compound, symmetry, case, method, remark, result
c-BN, -, Be_B-V_B pair, PBE0, Be_B–v_B(-3) may not be converged; Be_B–v_B can rearrange into a lower defect, binding energy (positive = bound) for (Be_B-V_B)^{3-} formed from Be_B^{-} + V_B^{2-} -1.08 eV
monoclinic HfO2, P21/c, S on O's site next to interstitial N, r2SCAN, S_O–N_i(+3) can rearrange into a lower defect; S_O–N_i can rearrange into a lower defect; N_i can rearrange into a lower defect; a level of S_O–N_i may be missing, binding energy (positive = bound) for (S_O-N_i)^{3+} formed from S_O^{2+} + N_i^{+} 0.88 eV
β-Ga2O3, C2/m, C_O-Ga_i pair, PBE0, -, binding energy (positive = bound) for (C_O-Ga_i)^{3+} formed from C_O^{0} + Ga_i^{3+} 0.33 eV; binding energy (positive = bound) for (C_O-Ga_i)^{+} formed from C_O^{0} + Ga_i^{+} 3.56 eV